At the PET-OMat-S (machine-learned potential) level, Pd$_3$NiBa$_2$P$_8$ [P$\bar{4}$m2] shows a transverse speed of sound in a polycrystal of 2.516 km/s and an elastic Debye temperature of 311.6 K.
According to r2SCAN0, DyTiSbO6 [P312] has a density of 6.45 g/cm³ and an energy above competing phases of 25 meV/atom.